titanium tantalum aluminum carbide (TiTaAlC) [P$\bar{3}$m1] | r2SCAN meta-GGA | states at the Fermi level: 0.24 per eV per atom
potassium yttrium boride (KYB$_{12}$) [Fm$\bar{3}$m] | r2SCAN meta-GGA | states at the Fermi level: 0.046 per eV per atom
Ca6ZnGa5 [Cmmm] | r2SCAN meta-GGA | states at the Fermi level: 0.45 per eV per atom
rubidium thorium plutonium sulfide (Rb$_2$ThPuS$_4$) [P2/m] | r²SCAN+rVV10 | states at the Fermi level: 0.31 per eV per atom
Mg-Rh-Al compound MgRhAl$_5$ [P4/mmm] | r2SCAN meta-GGA | states at the Fermi level: 0.31 per eV per atom
K3Np2HfS6 [C2/m] | r²SCAN+rVV10 | states at the Fermi level: 0.34 per eV per atom
Tm-Ni-Ga compound TmNiGa [Pnma] | r2SCAN meta-GGA | states at the Fermi level: 0.54 per eV per atom
NbCoNiPt [Pmmm] | r2SCAN meta-GGA | states at the Fermi level: 0.31 per eV per atom
Sr-Pd-Zn-Ga compound Sr$_2$PdZn$_3$Ga$_4$ [P$\bar{4}$m2] | r2SCAN meta-GGA | states at the Fermi level: 0.43 per eV per atom
silver bismuth selenide (Ag$_8$BiSe$_6$) [R$\bar{3}$] | r2SCAN meta-GGA | states at the Fermi level: 0.67 per eV per atom
MnFeGa [I4mm] | r2SCAN meta-GGA | states at the Fermi level: 0.91 per eV per atom
Y2FeSi2 [C2/m] | r2SCAN meta-GGA | states at the Fermi level: 0.41 per eV per atom
calcium rhodium selenide (CaRh$_6$Se$_8$) [R$\bar{3}$] | r2SCAN meta-GGA | states at the Fermi level: 0.56 per eV per atom
Ag-Au-Ga compound Ag$_3$Au$_3$Ga$_2$ [Cmcm] | r2SCAN meta-GGA | states at the Fermi level: 0.27 per eV per atom
scandium nickel boride (ScNi$_3$B$_2$) [Imma] | r2SCAN meta-GGA | states at the Fermi level: 0.55 per eV per atom
Ba-Al-Sn compound Ba$_3$AlSn$_2$ [Pnma] | r2SCAN meta-GGA | states at the Fermi level: 0.19 per eV per atom
Hf$_2$Fe$_2$Ge$_2$C [C2/m] | r2SCAN meta-GGA | states at the Fermi level: 0.27 per eV per atom
Sc-Mg-Ni compound Sc$_3$Mg$_2$Ni$_3$ [P6$_3$/mcm] | r2SCAN meta-GGA | states at the Fermi level: 0.80 per eV per atom
Pt-Ti-Al compound Pt$_2$TiAl [I4/mmm] | r2SCAN meta-GGA | states at the Fermi level: 0.72 per eV per atom
Y$_6$SiP$_2$Se$_3$ [C2/m] | r2SCAN meta-GGA | states at the Fermi level: 0.30 per eV per atom
Ti-V-Al compound Ti$_3$V$_2$Al$_3$ [Immm] | r2SCAN meta-GGA | states at the Fermi level: 0.62 per eV per atom
silver gold antimonide (Ag$_2$Au$_2$Sb) [P4/mbm] | r2SCAN meta-GGA | states at the Fermi level: 0.33 per eV per atom
Mg-Ru-Cu-Ga compound MgRuCuGa [F$\bar{4}$3m] | r2SCAN meta-GGA | states at the Fermi level: 0.41 per eV per atom
Sc-Zr-Rh compound Sc$_4$ZrRh [P4/mmm] | r2SCAN meta-GGA | states at the Fermi level: 0.99 per eV per atom
Pd-Au-Sn compound Pd$_{14}$AuSn [Amm2] | r2SCAN meta-GGA | states at the Fermi level: 1.19 per eV per atom
Hf-V-Ga compound Hf$_3$V$_2$Ga$_3$ [P6$_3$/mcm] | r2SCAN meta-GGA | states at the Fermi level: 0.35 per eV per atom
Zr-Fe-Zn compound Zr$_3$FeZn [Fmmm] | r2SCAN meta-GGA | states at the Fermi level: 0.82 per eV per atom
scandium titanium tin carbide (ScTiSnC) [P6$_3$mc] | r2SCAN meta-GGA | states at the Fermi level: 0.29 per eV per atom
Co-Al compound CoAl$_2$ [I4/mmm] | r2SCAN meta-GGA | states at the Fermi level: 0.20 per eV per atom
Mg-Co-Ga compound Mg$_2$CoGa [P6$_3$/mmc] | r2SCAN meta-GGA | states at the Fermi level: 0.53 per eV per atom
ordered Hf$_2$Ga$_{0.5}$Al$_{0.5}$C [P$\bar{6}$m2] | r2SCAN meta-GGA | states at the Fermi level: 0.27 per eV per atom
Tb6Ni2Sn [Immm] | r2SCAN meta-GGA | states at the Fermi level: 0.85 per eV per atom